At the r2SCAN level, Co5Si (P4/mmm) shows an E_above_hull of 58 meV atom⁻¹, an E_coh of 4.82 eV atom⁻¹, a N(EF) of 0.60 per eV per atom, a Sommerfeld parameter γ from the bare DOS at EF of 8.40 mJ/(mol K²) and a D_calc of 8.35 g/cm3.

According to r2SCAN, ZrNi2Rh (P4/mmm) has an E_above_hull of 0.0 meV atom⁻¹, an E_coh of 5.66 eV atom⁻¹, a N(EF) of 0.64 per eV per atom, a Sommerfeld parameter γ from the bare DOS at EF of 6.00 mJ/(mol K²) and a D_calc of 9.45 g/cm3.

According to PBEsol+DMFT, Fe4CoGa5 (No. 123) (+2% biaxial strain in the (001) plane) has a linear specific heat coefficient γ of 57.56 mJ/(mol K²).

At the PBEsol+DMFT level, Y3RuAu2 (No. 123) shows a linear specific heat coefficient γ of 9.090 mJ/(mol K²).

According to r2SCAN, Al3O4F (No. 9) has a phonon entropy Sph(50 K) of 0.8 J/(mol K), a phonon entropy Sph(100 K) of 10.4 J/(mol K), a phonon entropy Sph(200 K) of 48.8 J/(mol K), a phonon entropy Sph(298 K) of 92.8 J/(mol K), a phonon entropy Sph(600 K) of 202.4 J/(mol K) and a phonon entropy Sph(1000 K) of 296.8 J/(mol K).

According to r2SCAN, V5Fe6Ga (No. 71) has an E_above_hull of 94 meV atom⁻¹, an E_coh of 4.59 eV atom⁻¹, a N(EF) of 0.98 per eV per atom, a Sommerfeld parameter γ from the bare DOS at EF of 27.7 mJ/(mol K²) and a D_calc of 7.22 g/cm3.

At the PET-OMAD-S (machine-learned potential) level, Ca3SnSe4 (No. 65) shows a frequency of the lowest Γ-point optical mode (negative values denote imaginary frequencies) of 61.20 cm⁻¹, an isotropically averaged linear thermal expansion coefficient (TEC) at 300 K of 15.00 ×10⁻⁶ K⁻¹, a Grüneisen constant γ at 300 K of 1.484, a Cp at 300 K of 196.16 J/(mol K) and an entropy S at T = 298.15 K of 308.32 J/(mol K).

According to r²SCAN+U, quasi-harmonic to first order, at constant pressure, with the electrons' part, if any, Mn2TiO4 (P4322) has a heat capacity at constant pressure at 300 K (r2SCAN+U) of 140.0 J/(mol K). Experimentally, Mn2TiO4 (phase not stated) has a heat capacity of 144.5 J/(mol K) (300 K).

According to PBEsol, PbHfO3 (No. 161) has an isotropically averaged linear thermal expansion coefficient (TEC) at 300 K of 3.610 ×10⁻⁶ K⁻¹, a Grüneisen constant γ at 300 K of 0.528, a Cp at 300 K of 105.00 J/(mol K) and an entropy S at T = 298.15 K of 142.25 J/(mol K).

According to PBEsol+DMFT, ZrCo2As2 (No. 139) (on the lattice of ZrCo2P2) has a linear specific heat coefficient γ of 20.615 mJ/(mol K²).

At the r2SCAN level, Cu6Au5Ga (No. 65) shows an E_above_hull of 15 meV atom⁻¹, an E_coh of 3.67 eV atom⁻¹, a N(EF) of 0.30 per eV per atom, a Sommerfeld parameter γ from the bare DOS at EF of 8.4 mJ/(mol K²), a D_calc of 13.85 g/cm3 and a formation enthalpy with spin-orbit coupling of -0.075 eV atom⁻¹.

At the PBEsol+DMFT level, LaTi2InC (No. 123) shows a linear specific heat coefficient γ of 23.065 mJ/(mol K²).